Computed values

BaMnSi3O9 (space group P-6c2, no. 188) / r²SCAN+U shifted to the HSE06 gap / index of refraction at 589 nm for light polarized perpendicular to the c-axis: 1.81 / refractive index n_c at 589 nm: 1.84
Ti4Fe (space group I4/m, no. 87), (110) facet / DFT-r2SCAN / E_surf: 1.85 J/m^2
LuScSe2 (space group P4/mmm, no. 123) / DFT-r2SCAN / electronic DOS in a window of about ±0.2 eV centered on the Fermi energy: 0.540 states/eV per atom / mean carrier speed at the Fermi energy: 6.975 10⁵ m/s / isotropically averaged Drude plasma energy: 6.272 eV / in-plane Drude plasma frequency: 6.286 eV / unscreened plasma frequency along c: 6.243 eV / ρ_0λ averaged over transport directions: 9.753 10⁻¹⁶ Ω m²
Fe21Ga7O40 (space group P1, no. 1) / DFT-r2SCAN / enthalpy of formation: -1.73 eV per atom
Al0.25In0.75P/Ga0.875Al0.125As heterojunction grown on GaAs(001) / HSE06+SOC / conduction band offset of the second layer with respect to the first layer: -0.123 eV / valence band offset of the first layer with respect to the second layer: -0.440 eV / calculated energy gap of the first layer: 2.002 eV / calculated energy gap of the second layer: 1.439 eV
cubic Mo3Ge(111)/orthorhombic SrZnO2(001) stack / r²SCAN+rVV10 with HSE06 band edges (remark: this method failed a lab check: a barrier's change between two metals on one substrate) / barrier height Φ_Bn: 1.15 eV / barrier height Φ_Bp: 2.71 eV
La3Pt4P4 (space group Immm) / DFT-r2SCAN / average interband ε₂ between 800 and 2500 nm: 23
Gd5V2O12 (space group C2, no. 5), at 300 kelvin / r²SCAN+U / lattice contribution to the thermal conductivity parallel to a: 6.7 W/mK / lattice thermal conductivity along [010]: 6.9 W/mK / κ_lat (c axis): 6.1 W/mK
Ni2RuCu (space group P4/mmm, no. 123) / r²SCAN+SOC / Ni orbital magnetic moment (spin quantization axis along c): 0.023 Bohr magnetons / orbital magnetic moment of nickel with spins along the a axis: 0.026 Bohr magnetons
SrCuZnGa2 (space group I-4m2, no. 119) / r²SCAN+SOC / mean atomic volume: 19.5 Å³ per atom
C12H8Ca2O6 (space group P21/c), (010) surface, ending in H over HO2, from the bulk band edges / DFT-HSE06 / surface IP: 6.25 eV
Ni3V/ZrO2 / DFT-r2SCAN (remark: a learned potential made the glass; this method failed a lab check: effective work function on HfO₂) / effective work function: 4.34 eV
Rb4NpPu3Te8 (space group R-3m, no. 166) / r²SCAN+rVV10 / magnetization M: 1.19 Bohr magnetons per atom
K2PtTeSe (space group C2/m, no. 12) / DFT-r2SCAN / mean atomic volume: 30.0 Å³ per atom
I4/mcm W5Si3(100) on P4/nmm Ta2Se(001) / r²SCAN+rVV10 / work of separation: 1.26 J/m^2 / shortest nearest-neighbor distance across the interface: 2.54 Å / contact potential difference (CPD): 0.773 eV
Cs2OsOCl5 (space group I4mm, no. 107) / r²SCAN+rVV10 shifted to the HSE06 gap / RI (long-wavelength limit): 1.87 / electronic contribution to the dielectric constant: 3.50 / refractive index at 589 nm: 1.91 / long-wavelength birefringence: 0.024 / birefringence at 589 nm: 0.025 / direct absorption edge (α = 1 μm⁻¹): 2.96 eV
Lu4Zr3O12 (space group P-1) / DFT-HSE06 / calculated VBM–CBM gap: 5.90 eV
Fm-3m Ag(111) on P-3m1 PtS2(0001) / r²SCAN+rVV10 with HSE06 band edges (remark: this method failed a lab check: a barrier's change between two metals on one substrate) / barrier height Φ_Bn: 0.434 eV / barrier height Φ_Bp: 0.766 eV
Eu(OH)2Cl (space group P21/m, no. 11) / DFT-r2SCAN / m_h* along b: 1.9 m0 / hole effective mass at 2° from [101]: 2.3 m0 / hole effective mass at 4° from [10−1]: 6.4 m0
zinc blende CdS (space group F-43m, no. 216) / DFT-HSE06 / calculated VBM–CBM gap: 2.14 eV [observed: band gap 2.42 eV (sphalerite, 298 K)]
CrZn8 (space group I4/mmm, no. 139) / DFT-r2SCAN / mean Bader basin volume V_Bader of Cr: 12.8 Å^3 / mean Bader basin volume V_Bader of Zn: 14.3 Å^3
HfTi5N5 (space group C2/m, no. 12) / r²SCAN+DMFT at 600 K with no U on the anions, paramagnetic, from the conductivity under 0.5 eV / effective plasma frequency ω_p from the DMFT optical spectral weight below 0.5 eV: 4.60 eV
Mg5In4Bi (space group P4/mmm, no. 123) / DFT-r2SCAN / plasma energy: 8.28 eV / v_F,rms: 12.1 ×10⁵ m/s / electrical resistivity times electron MFP: 9.13 ×10⁻¹⁶ Ω m² / minimum plasma frequency: 6.97 eV / ω_p,max: 8.87 eV / resistivity scaling figure of merit ρλ for the best axis: 8.16 ×10⁻¹⁶ Ω m²
Sc5Ga2As2 (space group Cmce, no. 64) / DFT-r2SCAN / shortest Ga–Ga bond length: 2.57 Å / minimum scandium–arsenic bond distance d_min: 2.80 Å